DFT results

La2Ni4ZnGe3 (space group P-4m2) | r2SCAN | bulk modulus: 118 GPa
Cs<sub>2</sub>CuBr<sub>5</sub> (space group I4mm) | r2SCAN+rVV10 | energy above hull: 40 meV/atom | cohesive energy: 2.83 eV/atom | density: 4.27 g/cm³